[r²SCAN] Cu4Ni3Mo [P-4m2] (remark: doubtful): unit cell volume = 93.09 Å³, number of formula units Z = 1
[r²SCAN] ordered AlTe0.5S0.5 [Fmmm]: unit cell volume = 823.4 Å³, number of atoms in the cell = 32